{"compound": "Sr2SnIrO6", "space_group": "C2/m", "method": "r²SCAN+D3(BJ)", "cell volume (20 atoms) [Å³]": 254.2}
{"compound": "Ir2In9", "space_group": "P21/c", "method": "DFT-r2SCAN", "cell volume [Å³]": 482.5, "number of atoms in the cell": 22}
{"compound": "Ca2MoRuO6", "space_group": "C2/m", "method": "PET-OMat-S (machine-learned potential)", "remark": "doubtful: it relaxed to a cell whose proportions differ from the given one's by over 8%", "cell volume (Z = 2) [Å³]": 235.8}
{"compound": "Mg6RhCd2", "space_group": "P-62m", "method": "DFT-PBEsol", "cell volume [Å³]": 178.1, "number of formula units Z": 1}